DFT results

When HgSbO3 (P-31m) is calculated with r2SCAN with independent particles and HSE06's gap, at 589 nm, the birefringence at 589 nm, if that lies below the direct gap is 0.639 and the refractive index at 589 nm, if that lies below the direct gap is 2.21. We ran r2SCAN with independent particles and HSE06's gap, at 589 nm on trigonal Ca4AsCl5 (P-3m1) and found that its birefringence at 589 nm, if that lies below the direct gap is 0.015 and its refractive index at 589 nm, if that lies below the direct gap is 1.97. We ran r2SCAN with independent particles and HSE06's gap, at 589 nm on monoclinic Li4Sr3Ti2N6 (C2/m) and found that its birefringence at 589 nm, if that lies below the direct gap is 0.161 and its refractive index at 589 nm, if that lies below the direct gap is 2.42. When monoclinic Rb6(TeO3)TeF2 (Cm) is calculated with r2SCAN with independent particles and HSE06's gap, at 589 nm, the birefringence at 589 nm, if that lies below the direct gap is 0.058 and the refractive index at 589 nm, if that lies below the direct gap is 1.85. We ran r2SCAN+rVV10 with independent particles and HSE06's gap, at 589 nm on 3R-AgInO2 and found that its birefringence at 589 nm, if that lies below the direct gap is 0.111 and its refractive index at 589 nm, if that lies below the direct gap is 2.24. When rhombohedral Hg3ZrTe2Br6 (R-3m) is calculated with r2SCAN+rVV10 with independent particles and HSE06's gap, at 589 nm, the birefringence at 589 nm, if that lies below the direct gap is 0.014 and the refractive index at 589 nm, if that lies below the direct gap is 2.49. We ran r2SCAN+rVV10 with independent particles and HSE06's gap, at 589 nm on orthorhombic SiS2 and found that its birefringence at 589 nm, if that lies below the direct gap is 0.215 and its refractive index at 589 nm, if that lies below the direct gap is 2.13. We ran r2SCAN+rVV10 with independent particles and HSE06's gap, at 589 nm on orthorhombic CaSnSiS4 (Pnma) and found that its birefringence at 589 nm, if that lies below the direct gap is 0.212 and its refractive index at 589 nm, if that lies below the direct gap is 2.62. When Rb2TaNbN4 (I-4) is calculated with r2SCAN+rVV10 with independent particles and HSE06's gap, at 589 nm, the birefringence at 589 nm, if that lies below the direct gap is 0.002 and the refractive index at 589 nm, if that lies below the direct gap is 2.48. We ran r2SCAN+rVV10 with independent particles and HSE06's gap, at 589 nm on cubic K3TaSe4 (I-43m) and found that its birefringence at 589 nm, if that lies below the direct gap is 0.000 and its refractive index at 589 nm, if that lies below the direct gap is 2.32. We ran r2SCAN with independent particles and HSE06's gap, at 589 nm on tetragonal Ca11Si4O18S (I4/mmm) and found that its birefringence at 589 nm, if that lies below the direct gap is 0.015 and its refractive index at 589 nm, if that lies below the direct gap is 1.77. We ran r2SCAN+rVV10 with independent particles and HSE06's gap, at 589 nm on monoclinic P4S5 (P21/m) and found that its birefringence at 589 nm, if that lies below the direct gap is 0.268 and its refractive index at 589 nm, if that lies below the direct gap is 2.64. We ran r2SCAN+rVV10 with independent particles and HSE06's gap, at 589 nm on monoclinic Ca2VN3 (C2/c) and found that its birefringence at 589 nm, if that lies below the direct gap is 0.099 and its refractive index at 589 nm, if that lies below the direct gap is 2.72. When monoclinic InSnF3 (P21/c) is calculated with r2SCAN with independent particles and HSE06's gap, at 589 nm, the birefringence at 589 nm, if that lies below the direct gap is 0.412 and the refractive index at 589 nm, if that lies below the direct gap is 2.18. When monoclinic K2In2SiS4 (P21) is calculated with r2SCAN with independent particles and HSE06's gap, at 589 nm, the birefringence at 589 nm, if that lies below the direct gap is 0.288 and the refractive index at 589 nm, if that lies below the direct gap is 2.58. When Li3SrAlTe4 (P-43m) is calculated with r2SCAN with independent particles and HSE06's gap, at 589 nm, the birefringence at 589 nm, if that lies below the direct gap is 0.000 and the refractive index at 589 nm, if that lies below the direct gap is 2.32.